* orthorhombic BaSn (space group Cmcm): DFT (r2SCAN) average partial charge on barium by Bader partitioning 1.19 e, average partial charge on tin by Bader partitioning -1.19 e